First-principles data

Crystal  Space group  Method  Absorptive part of the interband relative permittivity at 0.5 eV  Absorptive part of the interband relative permittivity at 0.75 eV  Absorptive part of the interband relative permittivity at 1 eV  Absorptive part of the interband relative permittivity at 1.25 eV  Absorptive part of the interband relative permittivity at 1.5 eV  Absorptive part of the interband relative permittivity at 2 eV
orthorhombic Al3CuRu2  Cmmm, No. 65  DFT (r2SCAN)  22  22  24  25  19  17
tetragonal LiRu3Y4  P4/mmm, No. 123  DFT (r2SCAN)  49  35  24  21  22  18